DFT results

r²SCAN+rVV10 predicts that glassy In₂O₃–Ga₂O₃ (52 mol% In₂O₃, 48 mol% Ga₂O₃) (remark: a learned potential made the glass) has a volumetric mass density of 6.18 g/cm^3.

r²SCAN+rVV10 predicts that ZnAlAsSe (R3m) has a crystal density of 4.54 g/cm^3, a decomposition energy ΔEd (compound minus competing phases) of 0 meV per atom and a cohesive energy per atom of 3.51 eV per atom.

r²SCAN gives La8Ni2Ir (C2/m) a crystal density of 6.71 g/cm^3.

r²SCAN gives Co1 In8 O32 V7 (Fmm2) a crystal density of 4.70 g/cm^3, a decomposition energy ΔEd (compound minus competing phases) of 42 meV per atom and a cohesive energy per atom of 5.19 eV per atom.

r²SCAN predicts that Ca2 Ir1 O6 Y1 (P2₁/c) has a crystal density of 5.94 g/cm^3.

r²SCAN gives Ti5N4 (P-1) a crystal density of 5.19 g/cm^3, a decomposition energy ΔEd (compound minus competing phases) of 1 meV per atom, a cohesive energy per atom of 6.55 eV per atom and a total density of states (TDOS) at EF of 0.43 per eV per atom.

r²SCAN+rVV10 gives glassy Ag₁₃Ge₁₀Si₄₆Te₃₁ (at.%) (remark: a learned potential made the glass) a mass per unit volume of 4.870 g/cm^3, a Young's modulus of 52.701 GPa, an average number of nearest neighbors per atom of 3.930, a bond length averaged over all bonds of 2.578 Å and an E_form of 0.148 eV per atom.

r²SCAN gives As6 Ba1 Ca5 (Amm2) a crystal density of 3.868 g/cm^3, a mean NN distance of 2.797 Å, a lattice parameter a of 6.002 Å, a b lattice parameter of 13.89 Å, a c-axis length of 8.110 Å and an average distance from Ca to its 6 nearest neighbors of 3.073 Å.

r²SCAN gives As1 Ru1 Zr1 (P6̄2m) a crystal density of 9.01 g/cm^3, a decomposition energy ΔEd (compound minus competing phases) of 7 meV per atom, a cohesive energy per atom of 5.90 eV per atom and a total density of states (TDOS) at EF of 0.79 per eV per atom.

r²SCAN+rVV10 predicts that Ag1 O2 Pd1 (P2/m) has a crystal density of 7.85 g/cm^3, a decomposition energy ΔEd (compound minus competing phases) of -17 meV per atom and a cohesive energy per atom of 3.78 eV per atom.

r²SCAN gives perovskite KZnF₃ a crystal density of 4.05 g/cm^3, a decomposition energy ΔEd (compound minus competing phases) of -22 meV per atom and a cohesive energy per atom of 3.83 eV per atom. When it is measured, the density is 4.02 g/cm³ (perovskite).

r²SCAN gives Co2 Sn13 (P1̄) a crystal density of 7.11 g/cm^3, a decomposition energy ΔEd (compound minus competing phases) of 126 meV per atom, a cohesive energy per atom of 3.33 eV per atom and a total density of states (TDOS) at EF of 0.35 per eV per atom.

r²SCAN predicts that BaSrScGaSnO3 (P4/nmm) has a crystal density of 5.55 g/cm^3, a decomposition energy ΔEd (compound minus competing phases) of 40 meV per atom, a cohesive energy per atom of 5.25 eV per atom and a total density of states (TDOS) at EF of 0.05 per eV per atom.

r²SCAN+rVV10 gives glassy Ge₁₁Si₁₀As₁₇Se₆₂ (at.%) (remark: a learned potential made the glass) a volumetric mass density of 3.92 g/cm^3.

r²SCAN+D4 predicts that As2 Ge3 Se6 (R3̄m) has a crystal density of 5.65 g/cm^3 and a decomposition energy ΔEd (compound minus competing phases) of 125 meV per atom.

r²SCAN gives post-perovskite CaPtO₃ a crystal density of 8.23 g/cm^3 and a cohesive energy per atom of 5.05 eV per atom.